Calculations on conduction-band electrons in trigonal ZnCa3Ge5O14 in P321 with HSE06 + SOC yield a Seebeck coefficient at 600 K and a carrier concentration of 1e+18 cm⁻³ of -462 μV K⁻¹, a Seebeck coefficient at 600 K and a carrier concentration of 1e+19 cm⁻³ of -268 μV K⁻¹ and a Seebeck coefficient at 600 K and a carrier concentration of 1e+20 cm⁻³ of -103 μV K⁻¹.

With PET-MAD-S 1.6 (machine-learned potential), we obtain for rock-salt TiC in Fm-3m (+1.5% uniaxial strain along [001]) (remark: without LO-TO splitting) a highest optical phonon frequency at Γ of 475 cm⁻¹.